Calculated properties

* D03 FeCo3: r2SCAN meta-GGA total spin moment 8.57 μB/formula unit
* CaCo5 in No. 191: r2SCAN meta-GGA total spin moment 8.79 μB/formula unit
* LuCoH3 in No. 63: r2SCAN meta-GGA total spin moment 0.00 μB/formula unit
* FeAu2RhO4 in R-3m: r2SCAN+U total spin moment 0.00 μB/formula unit
* Rb3Mo7S14Cl3 in No. 1: r2SCAN+rVV10 total spin moment 0.00 μB/formula unit
* SrGeF6 in No. 148: r2SCAN meta-GGA total spin moment 0.00 μB/formula unit
* CaMnB2O6 in C2/c: r2SCAN meta-GGA total spin moment 0.00 μB/formula unit
* La3BO3N2 in No. 62: r2SCAN meta-GGA total spin moment 0.00 μB/formula unit
* Fe7CoRh6 in P4/mmm: r2SCAN meta-GGA total spin moment 31.23 μB/formula unit
* MnCoSe2 in No. 115: rVV10 (remark: doubtful; other calculations of this phase find no net moment) total spin moment 1.46 μB/formula unit
* AuMn in No. 221: DFT (PBEsol) (remark: not the ground state) total spin moment 4.03 μB/formula unit
* ThNi4Al in Cmmm: r2SCAN meta-GGA total spin moment 0.00 μB/formula unit
* Mg2VO3 in No. 8: r2SCAN+U total spin moment 0.00 μB/formula unit
* La3PdAg in No. 12: r2SCAN meta-GGA total spin moment 0.00 μB/formula unit
* LiAs3O4Cl2 in No. 1: r2SCAN+rVV10 total spin moment 0.00 μB/formula unit
* pyrochlore KOs2O6: rev-vdW-DF2 total spin moment 0.00 μB/formula unit